Simulation summary

With r2SCAN, we obtain for LaAl(PO₄)₂ (No. 147) (at 300 K) a frequency below which heat is carried in 100 nm grains (50%) of 169 cm-1 and a frequency below which heat is carried in 100 nm grains (90%) of 448 cm-1. Calculations on NaMgBi (No. 129) with r2SCAN + spin-orbit coupling yield a valence spin splitting of 0.00 meV, a valence spin splitting coefficient α of 0.00 eV Å, a conduction spin splitting of 0.00 meV and a conduction spin splitting coefficient α of 0.00 eV Å. Calculations on La₃Pd₄Cd₄ (No. 71) with r2SCAN yield a bulk modulus of 80 GPa. Calculations on ordered CoAs₀.₅P₀.₅ (No. 11) with r2SCAN yield a volume of 12.3 Å³/atom. With HSE06, we obtain for a Co dopant on a Zn site in ZnGaAsS (No. 160) a transition level above valence band (0/-1) of 1.51 eV and a transition level below conduction band (0/-1) of 0.41 eV. With r2SCAN+rVV10, we obtain for C₇H₁₀N₂O₆ (No. 15) a distance to the next valence band of 0.00 eV. Calculations on Nb₅PdSe₈ (No. 1) (close pair) with PBEsol yield a density of states within about 0.4 eV of the Fermi level of 0.464 states/eV per atom and an interaction energy of the pair (negative for attraction) of 0.098 eV. Calculations on KBeCmF6 (P21/m) with r2SCAN yield an electrons per atom (filled shells, F 2p) of 5.6 and a band centre from the valence band top (filled shells, F 2p) of -3.46 eV. Calculations on a LaCu₂(101̄0) (P6/mmm)/GeO₂(100) (P4₂/mnm) stack with r2SCAN+rVV10 yield a shortest distance across of 2.39 Å and an interface dipole of -2.39 eV. Calculations on YNi₃Ge₂ (No. 12) with r2SCAN yield a formation energy of -0.62 eV/atom. Calculations on Co4Nb2O9 (P-3c1) with HSEsol yield a formation energy of -2.12 eV/atom. Calculations on ZrSnPtTe₆ (No. 8) with r2SCAN+D3(BJ) (remark: without LO-TO splitting) yield a highest zone-center phonon of 226 cm-1.